DFT results

With r2SCAN+rVV10, we obtain for KEuBr3 (potassium europium bromide) (space group R-3, rhombohedral) a mn* parallel to the (001) plane of 0.37 mₑ and an electron effective mass along the c axis of 0.40 mₑ. With r2SCAN+U, we obtain for C2 Cs1 Mn1 O6 (space group P-1, triclinic) an electron mass 2° off the a-axis of 5.7 mₑ and an electron effective mass at 25° from [01−1] of 36 mₑ. With r2SCAN+rVV10, we obtain for BaHfCl6 (barium hafnium chloride) (space group C2/c, monoclinic) an effective mass mn* for electrons 2° away from the c axis of 1.8 mₑ, a conduction-band effective mass along b of 3.3 mₑ and a conduction-band effective mass 2° off the bc-plane normal of 48 mₑ. Calculations on Ba2 C4 N4 O4 (space group P-1, triclinic) with r²SCAN yield an electron effective mass at 18° from the normal to the ac plane of 1.1 mₑ, an effective electron mass at 27° to the ab-plane normal of 2.0 mₑ and an electron mass 20° off the a-axis of 4.2 mₑ. Calculations on Na4MnO4 (sodium manganese oxide) (space group P-1, triclinic) with r2SCAN+U yield a conduction-band effective mass 2° off the bc-plane normal of 2.2 mₑ, an effective electron mass along a direction 20° from [010] of 2.7 mₑ and an effective mass mn* for electrons 18° away from the c axis of 10 mₑ. Calculations on Sr4N2ClF (space group R-3m) with r²SCAN yield a mn* parallel to the (001) plane of 0.42 mₑ and an electron effective mass along the c axis of 0.47 mₑ. Calculations on H1 Li3 O4 Po1 (space group P21/m, monoclinic) with r2SCAN+rVV10 yield a conduction-band effective mass 2° off the bc-plane normal of 1.1 mₑ, a conduction-band effective mass along b of 1.8 mₑ and an effective mass mn* for electrons 2° away from the c axis of 4.5 mₑ. With r²SCAN, we obtain for LiSrAlF6 (lithium strontium aluminum fluoride) (space group P21/c, monoclinic) a conduction-band effective mass 16° off the bc-plane normal of 0.61 mₑ and an electron mass transverse to that direction of 0.58 mₑ. With r2SCAN+rVV10, we obtain for K4CeBi3S8 (potassium cerium bismuth sulfide) (space group R-3m, rhombohedral) a mn* parallel to the (001) plane of 0.27 mₑ and an electron effective mass along the c axis of 2.6 mₑ. With r2SCAN+U+rVV10, we obtain for Mn3VI8 (manganese vanadium iodide) (space group R-3m, rhombohedral) a mn* parallel to the (001) plane of 0.97 mₑ and an electron effective mass along the c axis of 21 mₑ. With r2SCAN+rVV10, we obtain for CaPO3F·2H2O (space group P-1, triclinic) an electron effective mass at 20° from [1−11] of 0.51 mₑ, an electron effective mass at 20° from [111] of 0.54 mₑ and an electron effective mass at 17° from [10−1] of 0.56 mₑ. Calculations on Ga3V8Mo4S24 (space group P1) with r²SCAN yield an electron effective mass at 14° from [1−10] of 20 mₑ and an effective electron mass at 14° to the ab-plane normal of 26 mₑ. Calculations on Ba2Mg2Sb3 (barium magnesium antimonide) (space group C2/m, monoclinic) with r2SCAN+rVV10 yield a conduction-band effective mass along b of 0.31 mₑ, a conduction-band effective mass 17° off the bc-plane normal of 0.43 mₑ and an effective mass mn* for electrons 17° away from the c axis of 5.1 mₑ. Calculations on C12H6N2O4Pb (space group Pmn21) with r2SCAN+rVV10 yield an effective mass of electrons along the crystallographic a axis of 1.2 mₑ, a conduction-band effective mass along b of 2.4 mₑ and an electron effective mass along the c axis of 3.5 mₑ. With r2SCAN+rVV10, we obtain for C4H11N9O8 (space group P-1, triclinic) an electron mass 8° off the a-axis of 20 mₑ and an electron effective mass at 9° from [011] of 40 mₑ. Calculations on MgCdTe2 (space group Pmc21) with r2SCAN+rVV10 yield an effective mass of electrons along the crystallographic a axis of 0.16 mₑ, an electron effective mass along the c axis of 0.16 mₑ and a conduction-band effective mass along b of 0.19 mₑ.